Calculated properties

## PtSnTb (Pnma), 119Sn Mössbauer spectroscopy
r2SCAN meta-GGA results
Sn IS vs. CaSnO3 or SnO2: 1.60 mm/s
quadrupole splitting (QS) at the Sn site: -0.82 mm/s
principal component of the electric field gradient at the tin site: 9.93 ×10²¹ V/m²
Sn-site field-gradient asymmetry parameter: 0.07

## Cr2Rb2Se6Sn (C2/m), 119Sn Mössbauer spectroscopy
r2SCAN+rVV10 results
Sn IS vs. CaSnO3 or SnO2: 1.50 mm/s
quadrupole splitting (QS) at the Sn site: 0.15 mm/s
principal component of the electric field gradient at the tin site: -1.83 ×10²¹ V/m²
Sn-site field-gradient asymmetry parameter: 0.34

## Ba2NiSn6 (P-3m1), 119Sn Mössbauer spectroscopy
r2SCAN meta-GGA results
Sn IS vs. CaSnO3 or SnO2: 2.35 mm/s
quadrupole splitting (QS) at the Sn site: 0.74 mm/s
principal component of the electric field gradient at the tin site: -8.86 ×10²¹ V/m²
Sn-site field-gradient asymmetry parameter: 0.22

## Au3SnBi2 (Cmcm), 119Sn Mössbauer spectrum
r2SCAN+rVV10 results
Sn IS vs. CaSnO3 or SnO2: 2.32 mm/s
quadrupole splitting (QS) at the Sn site: 0.25 mm/s
principal component of the electric field gradient at the tin site: -2.71 ×10²¹ V/m²
Sn-site field-gradient asymmetry parameter: 0.92

## La4NSn2 (I4/mmm), 119Sn Mössbauer spectroscopy
r2SCAN meta-GGA results
Sn IS vs. CaSnO3 or SnO2: 1.84 mm/s
quadrupole splitting (QS) at the Sn site: 0.50 mm/s
principal component of the electric field gradient at the tin site: -6.09 ×10²¹ V/m²
Sn-site field-gradient asymmetry parameter: 0.00

## CrO8P2Sn (P2_1/m), 119Sn Mössbauer spectroscopy
r2SCAN meta-GGA results
Sn IS vs. CaSnO3 or SnO2: 0.00 mm/s
quadrupole splitting (QS) at the Sn site: -0.88 mm/s
principal component of the electric field gradient at the tin site: 9.92 ×10²¹ V/m²
Sn-site field-gradient asymmetry parameter: 0.68

## BHfNbSn (P-3m1), 119Sn Mössbauer spectroscopy
r2SCAN meta-GGA results
Sn IS vs. CaSnO3 or SnO2: 2.03 mm/s
quadrupole splitting (QS) at the Sn site: 2.50 mm/s
principal component of the electric field gradient at the tin site: -30.1 ×10²¹ V/m²
Sn-site field-gradient asymmetry parameter: 0.00

## Ca2Pt3Sn (R-3m), 119Sn Mössbauer spectroscopy
r2SCAN meta-GGA results
Sn IS vs. CaSnO3 or SnO2: 1.46 mm/s
quadrupole splitting (QS) at the Sn site: 0.12 mm/s
principal component of the electric field gradient at the tin site: -1.46 ×10²¹ V/m²
Sn-site field-gradient asymmetry parameter: 0.00

## PdInSn (Fmmm), 119Sn Mössbauer spectrum
r2SCAN meta-GGA results
Sn IS vs. CaSnO3 or SnO2: 2.25 mm/s
quadrupole splitting (QS) at the Sn site: 0.90 mm/s
principal component of the electric field gradient at the tin site: -10.2 ×10²¹ V/m²
Sn-site field-gradient asymmetry parameter: 0.61

## Ga12SnZn6 (R-3m), 119Sn Mössbauer spectroscopy
r2SCAN meta-GGA results
Sn IS vs. CaSnO3 or SnO2: 2.10 mm/s
quadrupole splitting (QS) at the Sn site: 0.05 mm/s

## La10P3Sn3 (P-62m), 119Sn Mössbauer spectroscopy
r2SCAN meta-GGA results
Sn IS vs. CaSnO3 or SnO2: 1.90 mm/s
quadrupole splitting (QS) at the Sn site: -0.50 mm/s
principal component of the electric field gradient at the tin site: 5.96 ×10²¹ V/m²
Sn-site field-gradient asymmetry parameter: 0.16

## Ga2Pd5Sn (I4/mcm), 119Sn Mössbauer spectroscopy
r2SCAN meta-GGA results
Sn IS vs. CaSnO3 or SnO2: 1.52 mm/s
quadrupole splitting (QS) at the Sn site: 0.28 mm/s
principal component of the electric field gradient at the tin site: -3.34 ×10²¹ V/m²
Sn-site field-gradient asymmetry parameter: 0.00

## HfTiSnC (P-3m1), 119Sn Mössbauer spectrum
r2SCAN meta-GGA results
Sn IS vs. CaSnO3 or SnO2: 2.03 mm/s
quadrupole splitting (QS) at the Sn site: 2.40 mm/s
principal component of the electric field gradient at the tin site: -29.0 ×10²¹ V/m²
Sn-site field-gradient asymmetry parameter: 0.00

## Ca4Sn3GeN8 (R-3m), 119Sn Mössbauer spectrum
r2SCAN meta-GGA results
Sn IS vs. CaSnO3 or SnO2: 0.66 mm/s
quadrupole splitting (QS) at the Sn site: -0.18 mm/s
principal component of the electric field gradient at the tin site: 2.13 ×10²¹ V/m²
Sn-site field-gradient asymmetry parameter: 0.09

## PPd2SnSr (P4/nmm), 119Sn Mössbauer spectroscopy
r2SCAN meta-GGA results
Sn IS vs. CaSnO3 or SnO2: 1.86 mm/s
quadrupole splitting (QS) at the Sn site: 1.14 mm/s
principal component of the electric field gradient at the tin site: -13.8 ×10²¹ V/m²
Sn-site field-gradient asymmetry parameter: 0.00